{"compound": "NaAm3I8", "space_group": "R-3m, no. 166", "method": "r2SCAN+rVV10", "electric field gradient Vzz at Na [×10²¹ V/m²]": 0.02}
{"compound": "Fe6Co", "space_group": "C2/m, no. 12", "method": "DFT (r2SCAN)", "electric field gradient Vzz at Co [×10²¹ V/m²]": 0.74, "ηQ(Co)": 0.68, "abs(CQ) for Co [MHz]": 7.56, "max. NQR freq. (Co) [MHz]": 1.54}
{"compound": "Na4LiCoF8", "space_group": "Cmmm, no. 65", "method": "r2SCAN+U", "electric field gradient Vzz at Na [×10²¹ V/m²]": -0.90, "ηQ(Na)": 0.70, "abs(CQ) for Na [MHz]": 2.27, "max. NQR freq. (Na) [MHz]": 1.22, "electric field gradient Vzz at Li [×10²¹ V/m²]": -0.24, "ηQ(Li)": 0.46}
{"compound": "CoIn", "space_group": "P6/mmm", "method": "DFT (r2SCAN)", "electric field gradient Vzz at Co [×10²¹ V/m²]": -3.32, "ηQ(Co)": 0.90, "abs(CQ) for Co [MHz]": 33.8, "max. NQR freq. (Co) [MHz]": 6.60}